* RbK5O3 in P4/nmm, tetragonal: DFT-PBEsol theoretical density 2.83 g/cc
* Li3P7 in R3m, rhombohedral: DFT-r2SCAN theoretical density 1.88 g/cc, energy above the lowest-energy combination of other phases 63 meV/atom, E_coh per atom 3.21 eV atom⁻¹
* Ba2CuHgO4 in P4/mmm, tetragonal: DFT-r2SCAN theoretical density 6.88 g/cc, E_coh per atom 4.30 eV atom⁻¹
* LaMn in Pm-3m, cubic: DFT-r2SCAN theoretical density 5.85 g/cc, energy above the lowest-energy combination of other phases 74 meV/atom, E_coh per atom 3.52 eV atom⁻¹, electronic DOS g(EF) 0.81 per eV per atom
* Pa4VS5 in R-3m: DFT-r2SCAN theoretical density 9.39 g/cc, energy above the lowest-energy combination of other phases 51 meV/atom, E_coh per atom 6.09 eV atom⁻¹, electronic DOS g(EF) 0.97 per eV per atom
* NaGeCl3 in R3c: r2SCAN+rVV10 theoretical density 2.41 g/cc, energy above the lowest-energy combination of other phases 24 meV/atom, E_coh per atom 3.24 eV atom⁻¹
* ordered WOBr0.5Cl1.5 in Cm, monoclinic: r2SCAN+rVV10 theoretical density 6.23 g/cc, energy above the lowest-energy combination of other phases 2 meV/atom, E_coh per atom 4.93 eV atom⁻¹, electronic DOS g(EF) 0.26 per eV per atom
* AgBa2O2I in R-3m, rhombohedral: r2SCAN+rVV10 theoretical density 5.30 g/cc, energy above the lowest-energy combination of other phases 51 meV/atom, E_coh per atom 4.52 eV atom⁻¹
* Na5InS4 in Pmmn: DFT-r2SCAN theoretical density 2.32 g/cc, E_coh per atom 3.18 eV atom⁻¹
* LuGaAlSi2 in P3m1, trigonal: DFT-r2SCAN theoretical density 5.64 g/cc, energy above the lowest-energy combination of other phases 82 meV/atom, E_coh per atom 4.32 eV atom⁻¹, electronic DOS g(EF) 0.29 per eV per atom
* Rb2AuInI6 in Cm, monoclinic: r2SCAN+rVV10 theoretical density 4.91 g/cc, energy above the lowest-energy combination of other phases 53 meV/atom, E_coh per atom 2.58 eV atom⁻¹
* KScPt2 in R-3m: DFT-r2SCAN theoretical density 7.56 g/cc, E_coh per atom 4.60 eV atom⁻¹, electronic DOS g(EF) 0.09 per eV per atom
* KPd2O3 in R-3m, rhombohedral: DFT-r2SCAN theoretical density 5.00 g/cc
* ZnHfF6 in P4_2/m, tetragonal: DFT-r2SCAN theoretical density 6.70 g/cc, energy above the lowest-energy combination of other phases 35 meV/atom, E_coh per atom 5.12 eV atom⁻¹
* Ni6BeP2 in P-62m, hexagonal: DFT-r2SCAN theoretical density 7.59 g/cc, E_coh per atom 4.73 eV atom⁻¹, electronic DOS g(EF) 0.331 per eV per atom
* LiCaBi in P-62m, hexagonal: r2SCAN+rVV10 theoretical density 5.42 g/cc, E_coh per atom 3.09 eV atom⁻¹